{"compound": "NaPt(SO4)2", "space_group": "C2/m", "method": "r²SCAN", "largest on-site spin moment (sphere-integrated) [Bohr magnetons]": 0.54}
{"compound": "Zr3Re10N20", "space_group": "Pmma", "method": "r²SCAN", "calculated density [g/cm³]": 10.56, "formation energy ΔEcp relative to the most competing phases [meV per atom]": 2, "cohesive energy (E_coh) [eV atom⁻¹]": 6.21, "N(EF) [per eV per atom]": 0.15}
{"compound": "ZnWN2", "space_group": "P63/mmc, No. 194", "method": "HSE", "calculated energy gap [eV]": 0.90}
{"compound": "LaCrSnO6", "space_group": "P-31c, No. 163", "method": "r²SCAN+U", "electric field gradient Vzz at La [×10²¹ V/m²]": -2.35, "η of the EFG at La": 0.00, "magnitude of e²qQ/h at the La site [MHz]": 11.7, "La NQR frequency ν_NQR (highest line) [MHz]": 2.51, "electric field gradient Vzz at Cr [×10²¹ V/m²]": -10.5, "η of the EFG at Cr": 0.00}
{"compound": "Li2BaSnSe4", "space_group": "I-42m, No. 121", "method": "r²SCAN+rVV10", "mean Bader atomic volume of lithium [Å³]": 4.2, "mean Bader atomic volume of barium [Å³]": 27.4, "mean Bader atomic volume of tin [Å³]": 19.6, "mean Bader atomic volume of selenium [Å³]": 39.6}
{"compound": "Na3Sr3Sb2Bi", "space_group": "P-62m, No. 189", "method": "GGA-PBEsol", "cell volume per atom [Å³ per atom]": 31.6}
{"compound": "ReF4 (rhenium tetrafluoride)", "space_group": "I4/mmm, No. 139", "method": "optB86b-vdW", "calculated energy gap [eV]": 0.68}
{"compound": "CeSe2Br2", "space_group": "C2/m, No. 12", "method": "r²SCAN+rVV10", "average on-site harmonic force constant for cerium [N/m]": 161, "average on-site harmonic force constant for selenium [N/m]": 115, "average on-site harmonic force constant for bromine [N/m]": 59}
{"compound": "InCu2Sn4", "space_group": "R-3m, No. 166", "system": "(11-20)-plane biaxial strain: +2%", "method": "PET-OMAD-S (machine-learned potential)", "energy relative to the unstrained structure [meV per atom]": 3.203, "mean in-plane stress (negative in compression) [GPa]": 1.196}
{"compound": "Cu2InAlS4", "space_group": "I-42m, No. 121", "method": "r²SCAN", "F_vib including zero-point energy at 50 K [meV per atom]": 41, "F_vib including zero-point energy at 100 K [meV per atom]": 37, "F_vib including zero-point energy at 200 K [meV per atom]": 20, "F_vib including zero-point energy at 298 K [meV per atom]": -6, "F_vib including zero-point energy at 600 K [meV per atom]": -127, "F_vib including zero-point energy at 1000 K [meV per atom]": -347}
{"compound": "byströmite (magnesium antimonate)", "system": "temperature: 300, mass of: Sb, mass: 300.0", "method": "Boltzmann equation in r²SCAN, with Sb's mass set to 300", "share of κ_lat due to interband phonon tunnelling at 300 K (r2SCAN, Boltzmann equation, mass substitution on one element) [%]": 0.94, "r2SCAN BTE 4ph share of heat-carrying phonon scattering at T = 300 K with mass substitution on one element [%]": 2.5, "mean free path above which phonons carry half of the heat at 300 K (Boltzmann transport equation, r²SCAN, altered mass for one element) [nm]": 143.4, "κph,a (300 K, r2SCAN BTE, modified mass for one atomic species) [W m⁻¹ K⁻¹]": 26.46, "κl,b (300 K, BTE, r2SCAN, mass substitution on one element) [W m⁻¹ K⁻¹]": 26.46, "lattice thermal conductivity along the c axis at 300 K (BTE, r2SCAN, one element's mass modified) [W m⁻¹ K⁻¹]": 29.12}
{"compound": "C40H16Br2N8O2", "space_group": "C2", "method": "r²SCAN+rVV10", "electron effective mass for density of states calculations [m₀]": 3.4, "effective density of states in the conduction band at 300 K [cm⁻³]": 1.6e+20, "ΔE to next CB [eV]": 0.04, "hole effective mass [m₀]": 43, "hole DOS mass mdh [m₀]": 11, "Nv at 300 K [cm⁻³]": 8.7e+20}
{"compound": "HfS3(001) grown on RbAlF4(100)", "method": "r²SCAN+rVV10", "work of separation W_sep [J/m²]": 0.228, "shortest interatomic distance across the interface [Å]": 3.01, "interface dipole (ID) [eV]": 0.0336}
{"compound": "Nd3B2N4", "space_group": "Immm, No. 71", "method": "r²SCAN", "remark": "metallic, and in good metals electrons carry most of the heat", "bulk/shear modulus ratio": 1.65, "longitudinal wave velocity [km s⁻¹]": 6.38, "shear-wave speed cs [km s⁻¹]": 3.69, "mean sound speed [km s⁻¹]": 4.10, "Debye temperature θD [K]": 513, "theoretical minimum κL [W m⁻¹ K⁻¹]": 1.4}
{"compound": "CaAsP", "space_group": "Pm", "method": "r²SCAN", "square root of the a-axis mean-square displacement of Ca at 298 K [Å]": 0.101, "√⟨u_b²⟩ of Ca at 298 K [Å]": 0.091, "u_rms,∥c(Ca, 298 K) [Å]": 0.105, "square root of the a-axis mean-square displacement of As at 298 K [Å]": 0.097, "√⟨u_b²⟩ of As at 298 K [Å]": 0.085, "u_rms,∥c(As, 298 K) [Å]": 0.104}
{"compound": "Al2SbAs", "space_group": "P-4m2, No. 115", "system": "holes", "method": "HSE06+SOC", "S at carrier concentration 1e+18 cm⁻³ and T = 900 K [uV/K]": 613, "S at carrier concentration 1e+19 cm⁻³ and T = 900 K [uV/K]": 418, "S at carrier concentration 1e+20 cm⁻³ and T = 900 K [uV/K]": 239, "S at carrier concentration 1e+21 cm⁻³ and T = 900 K [uV/K]": 109}
{"compound": "Fe8C", "space_group": "I4/mmm", "method": "r²SCAN", "shear elastic modulus [GPa]": 75, "modulus of elasticity [GPa]": 198}
{"compound": "NaAg2EuF8", "space_group": "I422, No. 97", "method": "r²SCAN", "local magnetic moment on Ag [Bohr magnetons]": 0.57, "local magnetic moment on Eu [Bohr magnetons]": 5.96, "local magnetic moment on F [Bohr magnetons]": 0.09}
{"compound": "Ba2NiScGeO3", "space_group": "P4/nmm", "method": "r²SCAN+rVV10", "calculated energy gap [eV]": 0.00}
{"compound": "Zr2TiCl6", "space_group": "P63/m, No. 176", "method": "r²SCAN+U+rVV10", "ΔHf [eV atom⁻¹]": -1.86}
{"compound": "Pb4CdS5", "space_group": "Immm, No. 71", "method": "HSE", "a [Å]": 4.115, "b-axis lattice constant [Å]": 5.927, "c-axis lattice parameter [Å]": 20.78, "calculated density [g/cm³]": 7.218, "average distance from each atom to its closest neighbor [Å]": 2.847, "minimum interatomic distance [Å]": 2.745}
{"compound": "K4Na2AsP", "space_group": "P-6m2, No. 187", "method": "HSE", "calculated smallest direct band-gap energy Eg,dir [eV]": 0.89, "calculated band gap including spin-orbit coupling [eV]": 0.83}
{"compound": "antiperovskite MgCo3C", "space_group": "Pm-3m, No. 221", "method": "r²SCAN", "calculated density [g/cm³]": 6.62, "cohesive energy (E_coh) [eV atom⁻¹]": 4.63, "N(EF) [per eV per atom]": 0.38}
{"compound": "HfTaSi2As2", "space_group": "P4mm, No. 99", "method": "r²SCAN", "ΔHf [eV atom⁻¹]": -0.65}
{"compound": "InSiP3", "space_group": "Pnma, No. 62", "system": "for T = 600 K", "method": "r²SCAN", "median heat-carrier speed in the most thermally conductive direction [km s⁻¹]": 3.1, "median τph (heat carriers, highest-κ direction) [ps]": 1.8}
{"compound": "LiEuTiO4", "space_group": "Pbcm, No. 57", "method": "r²SCAN", "shear elastic modulus [GPa]": 52.2, "modulus of elasticity [GPa]": 136, "Poisson's ratio (μ)": 0.30, "calculated density [g/cm³]": 5.50, "modulus of hydrostatic compression [GPa]": 107}
{"compound": "Ca4ZrTiNb2O12", "space_group": "P-1, No. 2", "method": "r²SCAN", "calculated density [g/cm³]": 4.62, "formation energy ΔEcp relative to the most competing phases [meV per atom]": 35, "cohesive energy (E_coh) [eV atom⁻¹]": 6.57, "N(EF) [per eV per atom]": 0.20}
{"compound": "Mo2MnB2", "space_group": "P4/mbm, No. 127", "method": "r²SCAN", "B0 [GPa]": 277}
{"compound": "NaLiHgBr4", "space_group": "Imma, No. 74", "method": "HSE", "calculated energy gap [eV]": 2.91}
{"compound": "Pd3Au2Ga8", "space_group": "Cmmm", "method": "r²SCAN", "Fermi-level DOS including spin-orbit effects [per eV per atom]": 0.29}
{"compound": "C12H8N4S", "space_group": "C2/c, No. 15", "method": "HSE", "calculated energy gap [eV]": 3.56}
{"compound": "KAgZrTeSeS", "space_group": "P21/m, No. 11", "method": "r²SCAN+rVV10", "shortest Zr–S distance [Å]": 2.61, "shortest Zr–Se distance [Å]": 2.66, "shortest Ag–Se distance [Å]": 2.69, "shortest Ag–Te distance [Å]": 2.71, "shortest K–S distance [Å]": 3.31}